According to spin-polarised G₀W₀@HSE06 (with r²SCAN+U's spin-orbit coupling added), calcite-type VBO3 has a conduction band edge spin splitting (HSE06+G0W0 with SOC) of 1.24 eV, a QP band gap Eg (G0W0/HSE06, with SOC) of 3.60 eV and an onset of unoccupied d states measured from EC (G0W0+SOC, HSE06 starting point) of 0.00 eV.